Calculated properties

GaSe (gallium monoselenide) (P6₃/mmc); rev-vdW-DF2; unit cell volume 100.7 Å³; number of atoms in the cell 4
SnPdSrSi₂ (I4mm); DFT-r2SCAN; unit cell volume 213.4 Å³; number of atoms in the cell 10
SbO₂ (antimony dioxide) (Pna2₁); DFT-r2SCAN; unit cell volume (24 atoms) 313.0 Å³
rock-salt HgSe (Fm-3m); PET-OMAD-S (machine-learned potential); unit cell volume (Z = 4) 181.9 Å³
MgLaNi4 (F-43m); DFT-PBEsol; unit cell volume (24 atoms) 347.1 Å³
Al₆Cu₆Si₁₁P₂₀Se₄ (P1); DFT-HSE06; unit cell volume (47 atoms) 899.1 Å³
InS (R3m); PBE+D3(BJ); unit cell volume (hexagonal axes) 314.2 Å³; number of formula units Z 6; volume per atom 26.18 Å³
In₂PAs (R3m); GFN1-xTB (tight binding); unit cell volume (hexagonal axes) 326.9 Å³; number of formula units Z 3; volume per atom 27.24 Å³
Au₄Ti (I4/m); EAM (force field); unit cell volume (10 atoms) 174.1 Å³
Mn₆SrBa₂O₁₅ (C2/m); PBE+U; unit cell volume (48 atoms) 583.7 Å³
In₁₁Ni₉RbCs (R3m); r²SCAN+rVV10; unit cell volume (hexagonal axes) 1383 Å³; number of formula units Z 3
Bi₂ScO₄Cl (P4/mmm); SevenNet-l3i5 (machine-learned potential); unit cell volume (Z = 1) 130.8 Å³; volume per atom 16.35 Å³
Al₄Ag₂PtIr (P4mm); DFT-HSE06; unit cell volume (Z = 1) 121.6 Å³
AlNb₂C MAX phase; DFT-PBE; unit cell volume (Z = 2) 117.1 Å³
Ir₄Rh₅B (P6̄m2); DFT-r2SCAN; unit cell volume 132.7 Å³; number of formula units Z 1
GaZnMn₂ (P4/mmm); revTPSS; unit cell volume 51.20 Å³; number of formula units Z 1
Rb3ZnF6 (P-1); vdW-DF-C09; unit cell volume 179.1 Å³; number of formula units Z 1; volume per atom 17.91 Å³
Pd₂V₃ (I4/mmm); DFT-r2SCAN; unit cell volume (10 atoms) 138.9 Å³
NiLuC₂ (Amm2); DFT-PBEsol; unit cell volume 89.44 Å³; number of formula units Z 2; volume per atom 11.18 Å³
GaB2NAs2 (P3m1); rSCAN; unit cell volume (6 atoms) 78.62 Å³
Sn₃PtSe₄S₄ (R3̄m); r²SCAN+rVV10; unit cell volume (hexagonal axes, Z = 3) 857.9 Å³
VTaS₂ (R3̄m); DFT-PBEsol; unit cell volume (hexagonal axes) 171.1 Å³; number of atoms in the cell 12
ZrIr5P (P4/mmm); PET-MAD-S 1.6 (machine-learned potential); unit cell volume 105.7 Å³; number of atoms in the cell 7; volume per atom 15.10 Å³
Zn₅Sc₆Si (Cmmm); N12; unit cell volume 426.9 Å³; number of formula units Z 2
baddeleyite-type hafnium(IV) oxide; DFT-r2SCAN; unit cell volume 138.4 Å³; number of atoms in the cell 12
TiMn₃MgO₈ (C2/m); r²SCAN+U; unit cell volume 304.2 Å³; number of formula units Z 2
LaIr2Si2 (I4/mmm); DFT-r2SCAN; unit cell volume 176.6 Å³; number of atoms in the cell 10; volume per atom 17.66 Å³
ordered Ba₀.₅Sr₀.₅TiO₃ (Fm3̄m); rigid-ion Morse (force field); unit cell volume 498.5 Å³; number of atoms in the cell 40
ZrZnCu₂Se₄ (I4̄2m); SG4; unit cell volume (Z = 2) 359.6 Å³; volume per atom 22.48 Å³
Sr2SnTiO6 (I4/m); DFT-PBE; unit cell volume (Z = 2) 258.5 Å³
Pd₂LaMg (R3̄m); DFT-PBEsol; unit cell volume (hexagonal axes) 252.8 Å³; number of atoms in the cell 12
C₁₆H₁₀O₄S₁₀ (P1̄); HSE06+D3(BJ); unit cell volume 1057 Å³; number of formula units Z 2